Calculated properties

Q: What does r2SCAN+rVV10 give for Ba4Pt (Cmce)?
A: The energy above the hull (EAH) is 0.0 meV/atom, the cohesive energy (E_coh) is 3.44 eV atom⁻¹, the Fermi-level density of states is 0.55 per eV per atom, the unrenormalised electronic heat capacity coefficient is 6.50 mJ/(mol K²), the mass per unit volume is 4.71 g/cm3 and the heat of formation with spin-orbit effects included is -0.405 eV atom⁻¹.

Task: estimate the r²SCAN result for BaF6Ge2 (C2/c).
Answer: constant-volume heat capacity at 50 K 67.5 J/(mol K), constant-volume heat capacity at 100 K 121.5 J/(mol K), constant-volume heat capacity at 200 K 175.5 J/(mol K), constant-volume heat capacity at 298 K 197.1 J/(mol K), constant-volume heat capacity at 600 K 216.9 J/(mol K) and constant-volume heat capacity at 1000 K 221.4 J/(mol K)